DFT results

According to LAK, tetragonal MgH2 (under 2.5 GPa pressure) has a calculated minimum direct band gap of 5.615 eV. According to DFT-r2SCAN, Na2SrMnV2O8 (#14) (remark: the magnetic order is undecided) has a net magnetization of 0.36 μB per atom. According to PBE0@PBE, MgAl2O4 spinel (Fd-3m) (-3% biaxial strain in the (001) plane) has a calculated minimum direct band gap of 8.053 eV. According to r2SCAN+rVV10, NaReO3 (#221) (remark: the magnetic order is undecided) has a net magnetization of 0.00 μB per atom.